Calculated properties

We ran r²SCAN on DyCuOSe (P4/nmm, No. 129) and found that its absolute value of the nuclear quadrupole coupling constant of oxygen is 0.547 MHz, its frequency of the uppermost O NQR line is 0.164 MHz, its EFG Vzz (Se) is 2.78 ×10²¹ V/m² and its EFG asymmetry (Se) is 0.00.
When CaCu2Au10 (Fmmm) is calculated with r²SCAN, the real permittivity ε′ at 633 nm is -10 and the imaginary part of the dielectric function at 633 nm is 8.8.
When a (001)-oriented slab of IrPt (with a thickness of about 8 Å) is calculated with DFT-LDA, the mean density of states in a window of roughly ±0.2 eV centred on EF is 1.282 states/eV per atom.
When NbFe2Ni (P4/mmm, No. 123) is calculated with r²SCAN, the atomic volume is 12.6 Å^3/atom.